First-principles data

cubic Mo3Ge(100) on a tetragonal Ta4N5(001) substrate
functional: r²SCAN+rVV10
interface separation energy: 3.33 J/m^2
smallest cross-interface atomic separation: 2.09 Å
ΔΦ (film relative to the substrate): 1.24 eV

AsCu2NiO6 (C2/c, #15)
functional: r²SCAN+U
E_above_hull: 92 meV atom⁻¹
density ρ: 5.97 g/cm^3